Simulation summary

Crystal & Symmetry & Method & Remark & Result \\
\hline
amorphous Sn$_{0.74}$In$_{0.15}$Zn$_{0.11}$O$_{x}$ & - & r²SCAN with HSE06's shift & a learned potential made the glass & refractive index at 633 nm 2.096 \\
Sm-Pt-Ga compound SmPtGa & Pnma, orthorhombic & r2SCAN meta-GGA & - & mean Bader basin volume (Sm) 18.0 Å³; mean Bader basin volume (Pt) 26.3 Å³; mean Bader basin volume (Ga) 16.2 Å³ \\
Hf-Pd-Zn compound HfPd$_{9}$Zn$_{2}$ & P4/mmm, tetragonal & r2SCAN meta-GGA & - & bulk modulus 174 GPa \\
film of rhombohedral Sb$_{2}$Te$_{3}$(0001) on rhombohedral RbHoS$_{2}$(11-20) & - & r²SCAN+rVV10 & - & work of separation 0.304 J/m²; shortest distance across 3.34 Å; interface dipole 0.477 eV \\